Simulation summary

Compound  Space group  Method  Result
CrVW2O8  Cmmm  HSE  calculated direct band gap 0.98 eV
NaSnSbBr₆  P4₂nm, No. 102  r2SCAN+rVV10  calculated direct band gap 2.23 eV; calculated E_g (with SOC) 1.90 eV
Y(SeO₄)Cl  C2/m, No. 12  HSE  calculated direct band gap 4.62 eV; calculated E_g (with SOC) 4.62 eV
CsK₂TlBr₄  P2/m, No. 10  HSE  calculated direct band gap 4.71 eV; calculated E_g (with SOC) 4.34 eV; calculated smallest direct gap including spin–orbit coupling (SOC) 4.45 eV
K₂Hf₂O₅  Pnna, No. 52  r²SCAN  calculated direct band gap 5.03 eV; calculated E_g (with SOC) 5.01 eV
CaLaAgSe₃  Cmcm, No. 63  HSE  calculated direct band gap 2.40 eV; calculated E_g (with SOC) 2.13 eV
ordered Hg₀.₂₅Cd₀.₇₅Se  Pmn2₁, No. 31  GW (G0W0@r2SCAN)  calculated direct band gap 1.25 eV; quasiparticle weight at the valence band maximum 0.75; CBM quasiparticle weight Z 0.78; calculated E_g (with SOC) 1.14 eV; calculated smallest direct gap including spin–orbit coupling (SOC) 1.14 eV
ZnVF₆  C2/m, No. 12  HSE  calculated direct band gap 3.35 eV
Rb₅IrO₆  C2/m, No. 12  HSE  calculated direct band gap 1.02 eV
NaIn2CrF6  Fm-3m  HSE  calculated direct band gap 3.66 eV
KScGeSe₃  P2₁/m, No. 11  HSE  calculated direct band gap 1.60 eV; calculated E_g (with SOC) 1.52 eV
Li₁₄Cd₂O₉  P3̄, No. 147  r²SCAN  calculated direct band gap 3.36 eV